Simulation summary

compound & space group & theory & result \\
\hline
trigonal Ti$_{2}$SnZrS$_{8}$ & P3m1, No. 156 & rev-vdW-DF2 & volume of the unit cell (12 atoms) 249.7 Å³ \\
γ′-Fe$_{4}$C & - & r2SCAN & conventional cell volume (Z = 1) 55.20 Å³; volume per atom 11.04 Å³ \\
TaZn7 & Fm-3m & OFR2 & cell volume (32 atoms) 467.4 Å³ \\
orthorhombic LaYSc$_{2}$Sb$_{2}$ & Imma, No. 74 & BEEF-vdW & unit cell volume (24 atoms) 655.5 Å³; volume per atom 27.31 Å³ \\
tetragonal KAl$_{3}$As$_{2}$S$_{2}$ & I$\bar{4}$m2, No. 119 & r2SCAN+rVV10 & unit cell volume 366.1 Å³; number of formula units Z 2 \\
LiCr4Rh(CO)20(C2HNF2)3(CN)F2 & P1 & r2SCAN+rVV10 & cell volume (68 atoms) 890.8 Å³; volume per atom 13.10 Å³ \\
tetragonal NaMoNi$_{4}$Cu$_{2}$ & I$\bar{4}$m2, No. 119 & r2SCAN & cell volume 467.2 Å³; number of atoms in the cell 32; volume per atom 14.60 Å³ \\
trigonal ordered Si$_{0.125}$Ge$_{0.875}$ & P3m1, No. 156 & PBE & volume of the unit cell (8 atoms) 186.9 Å³ \\